## ScSiTe3 (space group P-31m)
r2SCAN+rVV10 results
in-plane (ab) electron effective mass: 0.46 m_e
effective electron mass in the c direction: 5.7 m_e

## MgZn6Mn12O24 (space group P1)
r2SCAN+U results
me* (7° from [110]): 2.1 m_e
me* (9° from [1−10]): 4.5 m_e

## NaLi2CeBi2 (space group P-3m1)
r2SCAN+rVV10 results
in-plane (ab) electron effective mass: 2.4 m_e
effective electron mass in the c direction: 3.2 m_e

## CaSn2S3 (space group I4/mmm)
r2SCAN meta-GGA results
in-plane (ab) electron effective mass: 0.16 m_e
effective electron mass in the c direction: 2.1 m_e

## K2CmF6 (space group Immm)
r2SCAN meta-GGA results
electron effective mass me* along the a direction: 4.3 m_e
electron effective mass along b: 6.9 m_e

## Sc(NO3)3·5H2O (space group P-1)
r2SCAN+rVV10 results
me* (22° from [10−1]): 44 m_e

## MgPSe2S (space group C2/m)
r2SCAN+rVV10 results
electron effective mass along b: 0.44 m_e
electron effective mass me* along the a direction: 0.50 m_e
out-of-plane (⊥ ab) electron effective mass m*: 3.3 m_e

## SrIn4S7 (space group Pmmn)
r2SCAN+rVV10 results
electron effective mass along b: 0.22 m_e
effective electron mass in the c direction: 0.35 m_e
electron effective mass me* along the a direction: 0.35 m_e

## FrCo(SO4)2 (space group P-1)
r2SCAN+U results
me* (2° from [110]): 32 m_e

## Be(NH3)4Cl2 (space group Pna2_1)
r2SCAN+rVV10 results
effective electron mass in the c direction: 0.45 m_e
electron effective mass along b: 0.47 m_e
electron effective mass me* along the a direction: 0.47 m_e

## C4H4BrCuO4PS (space group P21/c)
r2SCAN+rVV10 results
effective electron mass in the c direction: 23 m_e

## Cs5PtO2Se (space group P4/mmm)
r2SCAN+rVV10 results
in-plane (ab) electron effective mass: 12 m_e
effective electron mass in the c direction: 4.5 m_e

## Gd2MoO3(SeO3)3 (space group P-1)
r2SCAN meta-GGA results
electron mass 24° off the a-axis: 5.0 m_e
effective electron mass along a direction 27° from [010]: 15 m_e
me* (15° from [11−1]): 28 m_e

## TlCrGeCl6 (space group P312)
r2SCAN+U+rVV10 results
in-plane (ab) electron effective mass: 5.8 m_e
effective electron mass in the c direction: 4.7 m_e

## LiY5S8 (space group I-4)
r2SCAN meta-GGA results
in-plane (ab) electron effective mass: 0.69 m_e
effective electron mass in the c direction: 0.96 m_e

## Tl4Y3US8 (space group R-3m)
r2SCAN+rVV10 results
in-plane (ab) electron effective mass: 1.4 m_e
effective electron mass in the c direction: 0.68 m_e